Simulation summary

With PET-OMat-S (machine-learned potential), we obtain for Co2Ni2PdSi10 (space group #44) a volume of the conventional unit cell (Z = 2) of 407.4 Å³.

With PET-MAD-S 1.6 (machine-learned potential), we obtain for In2GaAl2P5 (space group #160) a volume of the conventional unit cell (hexagonal axes) of 674.5 Å³ and a number of atoms in the cell of 30.

With GGA-PBEsol, we obtain for LaAgInGa2 (space group #5) a volume of the conventional unit cell of 216.1 Å³ and a number of atoms in the cell of 10.

Calculations on Sr3AsBr3 (space group Pm-3m) with GGA-PBEsol yield a volume of the conventional unit cell (7 atoms) of 236.6 Å³.